Calculated properties

When CsPbBr₃ (P6₃/mmc, #194) is calculated with r2SCAN+rVV10, the theoretical band gap is 2.7 eV.

We ran HSE06@PBE on w-BN (P6₃mc, #186) ((10-10) biaxial strain, ε = +1%) and found that its theoretical band gap is 6.5 eV. Measurements on unstrained BN (hexagonal, P63/mmc) find a band gap of 5.9 eV.

We ran PBE0 on ordered CuAl₀.₅In₀.₅Te₂ (I-4, #82) and found that its theoretical band gap is 1.9 eV.

We ran DFT-LDA on SrAgTeF (P4/nmm, #129) (at the lattice parameters of BaAgTeF) and found that its theoretical band gap is 1.0 eV.

When Ra2ZnMoO6 (Fm-3m) is calculated with HSE, the theoretical band gap is 3.6 eV.

We ran PBE+D2 on antifluorite Rb₂Te (Fm-3m, #225) and found that its theoretical band gap is 2.0 eV. Measurements on Rb2Te (phase not stated) find a band gap of 3.3 eV.

We ran HSE on Cs₃Au(CN)₂ (P-3m1, #164) and found that its theoretical band gap is 3.8 eV.

When K2CoH7 (Imm2) is calculated with GGA-PBE, the theoretical band gap is 2.7 eV.

When Be₃BN₃ (R3c, #161) is calculated with r²SCAN, the theoretical band gap is 3.8 eV.

When wurtzite BP (P63mc) (at 8 GPa) is calculated with GFN1-xTB (tight binding), the theoretical band gap is 2.6 eV. When BP (adamantine, F-43m) at ambient pressure is measured, the band gap is 2.0 eV (300 K).

When PbZn(BO3)2 (R-3) is calculated with HSE, the theoretical band gap is 3.1 eV.

We ran GGA-PBE on LiUN₂ (I4₁/amd, #141) and found that its theoretical band gap is 0.0 eV.